Computed values

- orthorhombic La2Ni2Ga (space group No. 71): r²SCAN plasma frequency 3.46 eV, rms Fermi velocity 3.66 ×10⁵ m/s, resistivity times mean free path 15.8 ×10⁻¹⁶ Ω m², lowest plasma frequency 3.37 eV, highest plasma frequency 3.52 eV, resistivity times mean free path along best axis 14.1 ×10⁻¹⁶ Ω m²
- triclinic GaVO3 (space group No. 2), ion: H, by: interstitial, directions: 1: r²SCAN+U (on a learned potential's structures, which DFT didn't relax again where its forces were small, with any size correction from that potential's own relaxations) migration barrier for interstitial H along the easiest path 0.34 eV
- rhombohedral Nb2Ru3Sn2 (space group No. 160): GGA-PBEsol formation energy -0.32 eV/atom
- monoclinic BaCa4Rh (space group No. 15): r²SCAN plasma frequency 2.02 eV, rms Fermi velocity 3.05 ×10⁵ m/s, resistivity times mean free path 39.5 ×10⁻¹⁶ Ω m², lowest plasma frequency 1.77 eV, highest plasma frequency 2.40 eV, resistivity times mean free path along best axis 28.8 ×10⁻¹⁶ Ω m²